PtSi contact on c-BN (001) / r2SCAN with HSE06 band edges (remark: this method failed its lab check) / Schottky barrier height for electrons: 3.33 eV / Schottky barrier height for holes: 2.45 eV
TiN (100) (Fm-3m) on an AlN (10-10) (P6_3mc) substrate / r2SCAN+rVV10 with HSE06 band edges (remark: this method failed a lab check: a barrier's change between two metals on one substrate) / Schottky barrier height for electrons: 2.54 eV / Schottky barrier height for holes: 3.10 eV